compound & space group & functional & result \\
\hline
gamma-MoC & P-6m2 & GGA-PBE & unit cell volume 20.75 Å³; number of atoms in the cell 2; volume per atom 10.37 Å³ \\
lanthanum bismuth aluminum oxide (La$_{2}$BiAlO$_{6}$) & C2/m & LDA & cell volume V (Z = 2) 265.4 Å³ \\
tungsten molybdenum carbide (WMo$_{2}$C$_{3}$) & P-6m2 & GGA-PBE & conventional cell volume 125.2 Å³; number of atoms in the cell 12 \\
strontium silver zinc germanide (SrAgZnGe$_{2}$) & I-4m2 & r²SCAN & volume of the conventional unit cell (Z = 2) 208.6 Å³ \\
intermetallic HfCu$_{2}$ & P6/mmm & PET-OMat-S (machine-learned potential) & volume of the unit cell (Z = 1) 45.16 Å³ \\
CsMg$_{4}$PAs$_{2}$ & P4/mmm & HSE & volume of the unit cell 211.4 Å³; number of formula units Z 1; volume per atom 26.42 Å³ \\
In3AsSb2 & Imm2 & GGA-PBE & unit-cell volume (Z = 2) 409.3 Å³ \\
intermetallic Ca$_{2}$HgPb & Fm-3m & r2SCAN-L & unit cell volume (16 atoms) 457.1 Å³ \\
lithium copper germanide (Li$_{2}$CuGe) & F-43m & r²SCAN & conventional cell volume 206.4 Å³; number of formula units Z 4 \\
intermetallic Zr$_{5}$Ru & C2/m & r²SCAN & unit cell volume 254.7 Å³; number of atoms in the cell 12 \\
diamond-cubic Ge & - & GFN1-xTB (tight binding) & cell volume V (8 atoms) 195.1 Å³ \\
silver aluminum telluride (Ag$_{5}$AlTe$_{4}$) & P-42m & r2SCAN+rVV10 & volume of the unit cell (Z = 1) 267.0 Å³ \\
Ca(OH)Cl & P63mc & r²SCAN & volume of the unit cell (Z = 2) 127.0 Å³ \\
CaV3(P2O7)2 & P21/c & r2SCAN+U & cell volume V 508.6 Å³; number of atoms in the cell 44 \\
CoGaAl & I4/mmm & r²SCAN & volume of the unit cell 177.0 Å³; number of atoms in the cell 12; volume per atom 14.75 Å³ \\
intermetallic Nd$_{5}$CuBi$_{3}$ & P6$_{3}$/mcm & r2SCAN+rVV10 & unit-cell volume (18 atoms) 518.4 Å³ \\